Computed values

Fe (elemental iron) [#225] by DFT (PBEsol) (remark: doubtful) => volume of the unit cell 39.40 Å³, number of atoms in the cell 4
ZnSnSe₃ [#148] by DFT (PBEsol) => unit-cell volume (hexagonal axes) 733.6 Å³, number of formula units Z 6